Simulation summary

Within r²SCAN+rVV10, Te2Se (P1) is found to have a cell volume of 286.8 Å³ and a number of formula units Z of 3.
Hf$_6$VSb$_2$ (P-62m, #189) was studied in r2SCAN, where its volume of the unit cell (9 atoms) equals 189.1 Å³.
Hf$_3$ZrO$_2$ (C2/m, #12) was studied in HSEsol, where its conventional cell volume (24 atoms) equals 361.0 Å³.
Within PBEsol, Sr$_4$SSe$_3$ (Cmmm, #65) is found to have a unit cell volume of 465.1 Å³, a number of formula units Z of 2 and a volume per atom of 29.07 Å³.
TaAs$_2$ (C2/m, #12) was studied in PET-OMat-S (machine-learned potential), where its unit cell volume (12 atoms) equals 220.5 Å³.
Within optB86b-vdW, Ag (Fm-3m, #225) is found to have a volume of the unit cell (4 atoms) of 68.45 Å³.
Cu$_2$Al (I4/mmm, #139) was studied in SevenNet-0 (machine-learned potential), where its unit cell volume (6 atoms) equals 76.27 Å³ and its volume per atom equals 12.71 Å³.
TiIr (Cmmm, #65) was studied in vdW-DF, where its cell volume V (Z = 4) equals 124.4 Å³.